PBEsol gives Si: silicon with 1 As added and 2 Si removed, structure dc12d5 a ΔE vs. initial structure of -0.74 eV.

PBEsol predicts that HfO2: monoclinic HfO2 with 1 O and 1 H added, in charge state +1, structure 29adc7 has a ΔE vs. initial structure of 0.16 eV.

PBEsol predicts that Cu: the Cu(111) surface with 2 Cu and 1 Si added, structure 8effdd has a ΔE vs. initial structure of 0.05 eV.

PBEsol predicts that GaN: GaN with 2 N and 2 H added, in charge state +2, structure bc6ea7 has a ΔE vs. initial structure of -3.63 eV.